Calculations on CoAcIO6 [P312, trigonal] with DFT-r2SCAN yield a mean Bader basin volume (Co) of 9.2 Å³, a mean Bader basin volume (Ac) of 22.8 Å³, a mean Bader basin volume (I) of 8.5 Å³ and a mean Bader basin volume (O) of 14.6 Å³.
Calculations on Y5O10Se2Br3 [C2/m, monoclinic] with DFT-r2SCAN yield a mean Bader basin volume (Y) of 12.9 Å³, a mean Bader basin volume (Se) of 14.6 Å³, a mean Bader basin volume (Br) of 34.8 Å³ and a mean Bader basin volume (O) of 13.7 Å³.
Calculations on MoNbSi [Pnma, orthorhombic] with DFT-r2SCAN yield a mean Bader basin volume (Nb) of 14.6 Å³, a mean Bader basin volume (Mo) of 16.0 Å³ and a mean Bader basin volume (Si) of 15.8 Å³.
Calculations on OsFeRbP2 [I-4m2, tetragonal] with DFT-r2SCAN yield a mean Bader basin volume (Rb) of 25.4 Å³, a mean Bader basin volume (Fe) of 11.4 Å³, a mean Bader basin volume (Os) of 19.5 Å³ and a mean Bader basin volume (P) of 22.9 Å³.
Calculations on Al3Au2IrZr2Hf [Amm2, orthorhombic] with DFT-r2SCAN yield a mean Bader basin volume (Hf) of 14.2 Å³, a mean Bader basin volume (Zr) of 14.3 Å³, a mean Bader basin volume (Ir) of 34.5 Å³, a mean Bader basin volume (Au) of 30.5 Å³ and a mean Bader basin volume (Al) of 8.0 Å³.
Calculations on TlRb3As2 [Ibam, orthorhombic] with r2SCAN+rVV10 yield a mean Bader basin volume (Rb) of 32.4 Å³, a mean Bader basin volume (Tl) of 26.8 Å³ and a mean Bader basin volume (As) of 47.5 Å³.
Calculations on Rh2Zr3Sc2 [C2/m, monoclinic] with DFT-r2SCAN yield a mean Bader basin volume (Sc) of 13.6 Å³, a mean Bader basin volume (Zr) of 20.6 Å³ and a mean Bader basin volume (Rh) of 28.9 Å³.
With DFT-r2SCAN, we obtain for Y4PdSe3 [Cmmm] a mean Bader basin volume (Y) of 16.1 Å³, a mean Bader basin volume (Pd) of 33.6 Å³ and a mean Bader basin volume (Se) of 32.1 Å³.
Calculations on NiRu2Si [P4/mmm, tetragonal] with DFT-r2SCAN yield a mean Bader basin volume (Ru) of 14.6 Å³, a mean Bader basin volume (Ni) of 9.7 Å³ and a mean Bader basin volume (Si) of 9.7 Å³.
Calculations on InAgRhLa2 [P21/m, monoclinic] with DFT-r2SCAN yield a mean Bader basin volume (La) of 24.8 Å³, a mean Bader basin volume (Rh) of 24.6 Å³, a mean Bader basin volume (Ag) of 30.7 Å³ and a mean Bader basin volume (In) of 25.9 Å³.
Calculations on K4MnNp3Te8 [R-3m] with r2SCAN+rVV10 yield a mean Bader basin volume (K) of 22.4 Å³, a mean Bader basin volume (Mn) of 15.3 Å³, a mean Bader basin volume (Np) of 23.5 Å³ and a mean Bader basin volume (Te) of 48.6 Å³.
Calculations on AuPd3Ba3 [C2/m, monoclinic] with DFT-r2SCAN yield a mean Bader basin volume (Ba) of 28.7 Å³, a mean Bader basin volume (Pd) of 30.4 Å³ and a mean Bader basin volume (Au) of 29.0 Å³.
With DFT-r2SCAN, we obtain for Sc3YC2Se2 [P3m1, trigonal] a mean Bader basin volume (Y) of 14.0 Å³, a mean Bader basin volume (Sc) of 10.2 Å³, a mean Bader basin volume (C) of 19.6 Å³ and a mean Bader basin volume (Se) of 27.4 Å³.
Calculations on InSr2NaI6 [R3, rhombohedral] with r2SCAN+rVV10 yield a mean Bader basin volume (Na) of 10.4 Å³, a mean Bader basin volume (Sr) of 20.7 Å³, a mean Bader basin volume (In) of 32.3 Å³ and a mean Bader basin volume (I) of 57.3 Å³.
With DFT-r2SCAN, we obtain for Heusler InCu2Tm a mean Bader basin volume (Tm) of 14.9 Å³, a mean Bader basin volume (Cu) of 16.8 Å³ and a mean Bader basin volume (In) of 20.7 Å³.
With DFT-r2SCAN, we obtain for Pt6WMg [Fm-3m, cubic] a mean Bader basin volume (Mg) of 4.9 Å³, a mean Bader basin volume (W) of 12.9 Å³ and a mean Bader basin volume (Pt) of 17.2 Å³.
Calculations on Sn4AgCo [C2/c, monoclinic] with DFT-r2SCAN yield a mean Bader basin volume (Co) of 13.7 Å³, a mean Bader basin volume (Ag) of 23.2 Å³ and a mean Bader basin volume (Sn) of 25.8 Å³.
Calculations on TiFe2Ge [P4/mmm, tetragonal] with DFT-r2SCAN yield a mean Bader basin volume (Fe) of 13.3 Å³, a mean Bader basin volume (Ti) of 9.8 Å³ and a mean Bader basin volume (Ge) of 17.7 Å³.
Calculations on Os2Gd3O10 [P-1, triclinic] with DFT-r2SCAN yield a mean Bader basin volume (Gd) of 14.3 Å³, a mean Bader basin volume (Os) of 9.8 Å³ and a mean Bader basin volume (O) of 12.1 Å³.
With DFT-r2SCAN, we obtain for Ga3NiCo2Hf3 [P-62m, hexagonal] a mean Bader basin volume (Hf) of 13.6 Å³, a mean Bader basin volume (Co) of 16.5 Å³, a mean Bader basin volume (Ni) of 14.5 Å³ and a mean Bader basin volume (Ga) of 15.7 Å³.
Calculations on PdCoZr4As2 [Pm, monoclinic] with DFT-r2SCAN yield a mean Bader basin volume (Zr) of 15.0 Å³, a mean Bader basin volume (Co) of 19.1 Å³, a mean Bader basin volume (Pd) of 23.0 Å³ and a mean Bader basin volume (As) of 22.7 Å³.
With DFT-r2SCAN, we obtain for Y3Ni4Ga2 [C2/m] a mean Bader basin volume (Y) of 16.2 Å³, a mean Bader basin volume (Ni) of 18.2 Å³ and a mean Bader basin volume (Ga) of 18.8 Å³.
With DFT-r2SCAN, we obtain for Cu2As [P4/nmm, tetragonal] a mean Bader basin volume (Cu) of 11.6 Å³ and a mean Bader basin volume (As) of 18.8 Å³.
Calculations on AlLa2Ge [P21/m, monoclinic] with DFT-r2SCAN yield a mean Bader basin volume (La) of 26.9 Å³, a mean Bader basin volume (Al) of 25.6 Å³ and a mean Bader basin volume (Ge) of 33.5 Å³.
Calculations on InAg4F8 [R-3m, rhombohedral] with DFT-r2SCAN yield a mean Bader basin volume (Ag) of 18.5 Å³, a mean Bader basin volume (In) of 11.4 Å³ and a mean Bader basin volume (F) of 15.2 Å³.
Calculations on BiTeCl [P63mc] with r2SCAN+rVV10 yield a mean Bader basin volume (Bi) of 25.4 Å³, a mean Bader basin volume (Te) of 41.4 Å³ and a mean Bader basin volume (Cl) of 32.0 Å³.
With DFT-r2SCAN, we obtain for GaZnON [Pca21, orthorhombic] a mean Bader basin volume (Zn) of 10.6 Å³, a mean Bader basin volume (Ga) of 9.1 Å³, a mean Bader basin volume (O) of 12.9 Å³ and a mean Bader basin volume (N) of 13.7 Å³.
With DFT-r2SCAN, we obtain for BiPd2Mg [Fm-3m, cubic] a mean Bader basin volume (Mg) of 6.0 Å³, a mean Bader basin volume (Pd) of 22.2 Å³ and a mean Bader basin volume (Bi) of 22.9 Å³.
With r2SCAN+rVV10, we obtain for Ba2Al2Sb3 [C2/m] a mean Bader basin volume (Ba) of 29.6 Å³, a mean Bader basin volume (Al) of 14.9 Å³ and a mean Bader basin volume (Sb) of 47.6 Å³.
With r2SCAN+rVV10, we obtain for Mn2Se3S [Pm] a mean Bader basin volume (Mn) of 9.9 Å³, a mean Bader basin volume (Se) of 25.9 Å³ and a mean Bader basin volume (S) of 23.9 Å³.
Calculations on CsLiPtBr6 [P312] with r2SCAN+rVV10 yield a mean Bader basin volume (Cs) of 39.4 Å³, a mean Bader basin volume (Li) of 3.7 Å³, a mean Bader basin volume (Pt) of 16.1 Å³ and a mean Bader basin volume (Br) of 36.3 Å³.
Calculations on Ta2Pd9Al [P4/mmm] with DFT-r2SCAN yield a mean Bader basin volume (Ta) of 12.9 Å³, a mean Bader basin volume (Pd) of 16.2 Å³ and a mean Bader basin volume (Al) of 8.4 Å³.